crystal & functional & volume of the conventional unit cell (8 atoms) [Å³] \\
\hline
zincblende indium(III) phosphide & revPBE & 215.7 \\